First-principles data

crystal & symmetry & system & functional & result \\
\hline
Ti2Ru3PtAl2 & I-4m2 & - & vdW-DF3-opt1 & computed band gap 0.00 eV \\
Na4P4O8N4H4·2H2O & C2/c & (100) surface, ending in half a plane of Na2H2 over O & r2SCAN & average surface stress (f$_{xx}$ + f$_{yy}$)/2 (positive in tension) 0.1 N/m \\
Ir$_2$LaZn$_2$ & No. 139 & sheared by +3.6% between the [100] and [001] axes & r2SCAN & mean nearest-neighbour distance 2.599 Å; shortest Ir nearest-neighbour distance 2.479 Å; maximum distance from Ir to its first-shell neighbors 2.499 Å \\
Cu$_2$FeRh$_5$ & No. 139 & - & r2SCAN & ⟨V$_{Bader}$⟩(Fe) 9.6 Å3; ⟨V$_{Bader}$⟩(Rh) 14.7 Å3; ⟨V$_{Bader}$⟩(Cu) 10.9 Å3 \\